First-principles data

Task: estimate the r2SCAN result for Ti₃Ta₂Mo₃ (Immm).
Answer: DOS at the Fermi level (SOC included) 1.23 per eV per atom